Computed values

Q: What does OFR2 give for ZrTi2O (space group Cmmm)?
A: The conventional cell volume is 116.8 Å³ and the number of atoms in the cell is 8.

Task: estimate the hybrid DFT (HSE06) result for Sn4PbGeSi2 (space group Cm).
Answer: conventional cell volume 476.9 Å³, number of formula units Z 2 and volume per atom 29.80 Å³

Task: estimate the DFT (r2SCAN) result for Lu4O4Se3 (space group Amm2).
Answer: conventional cell volume (22 atoms) 374.0 Å³

Task: estimate the r2SCAN+rVV10 result for Ba2LaGaS5 (space group No. 46).
Answer: conventional cell volume (Z = 4) 916.2 Å³

Q: What does DFT-PBEsol give for WRhNi2 (space group No. 123)?
A: The conventional cell volume (Z = 1) is 49.66 Å³.

Task: estimate the PET-OMat-S (machine-learned potential) result for Pb3SeTe2 (space group No. 164).
Answer: conventional cell volume (6 atoms) 201.2 Å³ and volume per atom 33.54 Å³

Q: What does DFT (r2SCAN) give for ordered BaGa2Te1.5Se2.5 (space group No. 6)?
A: The conventional cell volume (14 atoms) is 447.3 Å³ and the volume per atom is 31.95 Å³.

Task: estimate the MACE-MPA-0 (machine-learned potential) result for SrMg2In6 (space group No. 71).
Answer: conventional cell volume 511.7 Å³, number of formula units Z 2 and volume per atom 28.43 Å³

Q: What does DFT-PBEsol give for Cd3Hg2Se3Te2 (space group No. 8)?
A: The conventional cell volume is 612.3 Å³ and the number of formula units Z is 2.

Task: estimate the DFT-PBEsol result for Ti4TaCo5 (space group No. 123).
Answer: conventional cell volume 128.4 Å³ and number of atoms in the cell 10

Task: estimate the DFT (r2SCAN) result for Hg3SSe2 (space group P3m1).
Answer: conventional cell volume 342.2 Å³ and number of atoms in the cell 12

Task: estimate the r2SCAN+D3 result for ZrO2 (zirconium dioxide) (space group No. 137).
Answer: conventional cell volume 67.14 Å³ and number of atoms in the cell 6

Task: estimate the DFT (r2SCAN) result for Rb3RhH6 (space group No. 164).
Answer: conventional cell volume (Z = 1) 224.7 Å³

Task: estimate the CHGNet 0.3.0 (machine-learned potential) result for 3C-aluminum nitride.
Answer: conventional cell volume (8 atoms) 85.14 Å³ and volume per atom 10.64 Å³

Q: What does DFT (r2SCAN) give for Cd5SSe2Te2 (space group No. 160)?
A: The conventional cell volume (hexagonal axes) is 732.0 Å³, the number of formula units Z is 3 and the volume per atom is 24.40 Å³.

Task: estimate the DFT (r2SCAN) result for V5Ni4Pd (space group No. 123).
Answer: conventional cell volume 121.8 Å³ and number of atoms in the cell 10

Task: estimate the SCAN result for RuAl7 (space group No. 10).
Answer: conventional cell volume 121.2 Å³ and number of atoms in the cell 8

Task: estimate the DFT (LDA) result for Ga4N2AsSb (space group Pmm2).
Answer: conventional cell volume (8 atoms) 141.4 Å³

Task: estimate the DFT (r2SCAN) result for YAuO3 (space group P21/m).
Answer: conventional cell volume (10 atoms) 128.0 Å³

Q: What does DFT (r2SCAN) give for K2GeO3 (potassium metagermanate) (space group No. 36)?
A: The conventional cell volume (24 atoms) is 433.4 Å³.

Q: What does PET-OMat-S (machine-learned potential) give for CaSe2 (space group No. 15)?
A: The conventional cell volume (Z = 4) is 319.0 Å³.

Q: What does r2SCAN+U give for HfVO3 (space group No. 33)?
A: The conventional cell volume (20 atoms) is 226.0 Å³.

Task: estimate the DFT-PBE result for ordered Sb0.5P0.5AsAl (space group No. 8).
Answer: conventional cell volume (12 atoms) 301.2 Å³ and volume per atom 25.10 Å³

Q: What does DFT (r2SCAN) give for PdPb2 (space group No. 140)?
A: The conventional cell volume (Z = 4) is 283.6 Å³ and the volume per atom is 23.64 Å³.